Calculated properties

rock-salt gadolinium nitride by PW91 => net magnetic moment 7.00 μB per formula unit